Simulation summary

H<sub>3</sub>GaNF<sub>3</sub> (Aem2, orthorhombic), +0.75% biaxial strain in the (010) plane; r²SCAN; calculated band-gap energy 6.24 eV
Cu<sub>2</sub>BaGeSeS<sub>3</sub> (P1, triclinic); HSE06+SOC; intrinsic Seebeck coefficient at 900 K with DOS scattering -454 μV K⁻¹
AlInSr<sub>2</sub>O<sub>5</sub> (Cmc2<sub>1</sub>, orthorhombic); r²SCAN; stiffness coefficient c<sub>11</sub> 240 GPa; stiffness coefficient c<sub>12</sub> 65.6 GPa; stiffness coefficient c<sub>13</sub> 41.7 GPa; stiffness coefficient c<sub>22</sub> 93.0 GPa; stiffness coefficient c<sub>23</sub> 68.6 GPa; stiffness coefficient c<sub>33</sub> 93.4 GPa
Ca3Sn2O7 (Cmc21); r²SCAN; electron polaron coupling constant α 1.91; conduction-band polaron binding energy 128 meV; e⁻ polaron eff. mass 0.65 mₑ; mean longitudinal optical phonon energy 65 meV